Calculations on the (101) face of CaNb3O6 (space group Immm, no. 71) with r²SCAN (remark: on (101), C next to Nb, H to O) yield a r2SCAN CH4* dissociation barrier of 1.61 eV, a DFT-r2SCAN reaction barrier for CH4 dissociation starting from the free molecule and clean surface of 1.47 eV, an EFS(CH4 dissociation, adjacent fragments, r²SCAN) of 1.10 eV and an ETS for CH4 dissociation in r2SCAN of 1.47 eV.